Mg2Pd5P2 (space group P4/mmm) / DFT-PBEsol / total moment μ_tot 0.00 μB per formula unit
Ti-Ni compound TiNi5 (space group P6/mmm) / DFT-PBE / total moment μ_tot 1.05 μB per formula unit
Ca-Ni-Zn compound CaNi3Zn8 (space group I41/amd) / DFT-r2SCAN / total moment μ_tot 0.00 μB per formula unit
Ta5Re2Os8Al5 (space group I4/m) / DFT-r2SCAN / total moment μ_tot 0.00 μB per formula unit
Mn-Fe-Ni compound MnFe3Ni12 (space group P4/mmm) / DFT-r2SCAN (remark: another spin order may be lower) / total moment μ_tot 21.60 μB per formula unit
Li-Hg-Bi compound Li2HgBi (space group Fm-3m) / r²SCAN+rVV10 / total moment μ_tot 0.00 μB per formula unit
Ta-Mn-Al compound Ta2Mn3Al (space group P4/mmm) / DFT-r2SCAN (remark: another spin order may be lower) / total moment μ_tot 5.18 μB per formula unit
GaSr2SbO6 (space group I4/m) / r²SCAN+U / total moment μ_tot 0.00 μB per formula unit
AgCdAlTe3 (silver cadmium aluminum telluride) (space group Cc) / HSE06+D3 / total moment μ_tot 0.00 μB per formula unit
NiV2O6 (nickel vanadium oxide) (space group Amm2) / r²SCAN+rVV10 (remark: other calculations of this phase find no net moment) / total moment μ_tot 2.00 μB per formula unit
TlMn2AsTe (space group P4/mmm) / DFT-r2SCAN / total moment μ_tot 0.00 μB per formula unit
Ba3BeTe2S3 (space group P63/mcm) / r²SCAN+rVV10 / total moment μ_tot 0.00 μB per formula unit
Ti3N2 (space group P-3m1) / DFT-r2SCAN (remark: the magnetic order is undecided) / total moment μ_tot 0.57 μB per formula unit
CaAl2O4 (calcium aluminum oxide) (space group P6322) / DFT-HSE06 / total moment μ_tot 0.00 μB per formula unit
Se3S (space group P3121) / r²SCAN+rVV10 / total moment μ_tot 0.00 μB per formula unit
GaAl4Sb5 (space group Imm2) / DFT-HSE06 / total moment μ_tot 0.00 μB per formula unit
TaNS (space group P213) / r²SCAN+rVV10 / total moment μ_tot 0.00 μB per formula unit
FeSb2O4 (space group P42/mbc) / DFT-r2SCAN / total moment μ_tot 0.00 μB per formula unit
luzonite-type Ga3InAs4 / r²SCAN+rVV10 / total moment μ_tot 0.00 μB per formula unit
NiLaSiH (space group P4/nmm) / DFT-r2SCAN / total moment μ_tot 0.00 μB per formula unit
Ba2SrHf2O7 (barium strontium hafnium oxide) (space group I4/mmm) / r²SCANh / total moment μ_tot 0.00 μB per formula unit
AlB2 (space group P6/mmm) / DFT-PBEsol / total moment μ_tot 0.00 μB per formula unit
sulvanite-type NbCu3S4 / HSE06+D3 / total moment μ_tot 0.00 μB per formula unit
KVSe2O8 (space group C2/m) / DFT-PBEsol (remark: another spin order may be lower) / total moment μ_tot 2.00 μB per formula unit